Computed values

- rhombohedral InGa6P4As3 (space group No. 160): r2SCAN+rVV10 calculated band gap 1.22 eV
- La3TiP5 (space group P63/mcm): r2SCAN reflectance (λ = 450 nm) 45 %, reflectance (λ = 550 nm) 43 %, reflectance (λ = 633 nm) 47 %, reflectance (λ = 650 nm) 47 %
- Rb2NaPuOF5 (space group I4mm): HSE06 calculated band gap 3.67 eV
- anti-CdI2-type dititanium monoxide: r2SCAN ε2 at 3 eV excluding the intraband (Drude) term 13, ε2 at 5 eV excluding the intraband (Drude) term 6.4
- diamond-cubic Ge (space group Fd-3m), interstitial W: r2SCAN with HSE06 band edges zero-phonon line energy E_ZPL for capture of an electron by the defect with charge +1 0.40 eV, Franck–Condon shift for electron capture at charge +1 0.31 eV
- CrV2ZnN (space group P4/mmm): SevenNet-0 (machine-learned potential) lowest Γ-point phonon frequency excluding acoustic modes (imaginary reported as negative) 82.88 cm⁻¹
- orthorhombic GaSnTaO6 (space group No. 30): r2SCAN+rVV10 total magnetic moment per atom 0.00 μ_B/atom
- monoclinic Ba2Zr3O8 (space group No. 12), p-type carriers: r2SCAN + spin-orbit coupling maximum power factor divided by relaxation time at 300 K 21 ×10¹⁰ W/(m K² s), maximum power factor divided by relaxation time at 600 K 30 ×10¹⁰ W/(m K² s), maximum power factor divided by relaxation time at 900 K 30 ×10¹⁰ W/(m K² s)
- rhombohedral Ba2AsCl (space group No. 166): rSCAN calculated band gap 1.36 eV
- monoclinic Ge5Si3 (space group No. 6), +2.4% (001) biaxial strain: r2SCAN lowest Γ-point phonon frequency excluding acoustic modes (imaginary reported as negative) 71.31 cm⁻¹
- trigonal HgSnS (space group No. 156): HSE12 electron band mass 0.23 m₀
- La6Ir3Pt (space group P21/m): r2SCAN total DOS at the Fermi energy calculated with SOC 0.65 per eV per atom, E_coh with spin-orbit coupling 5.54 eV/atom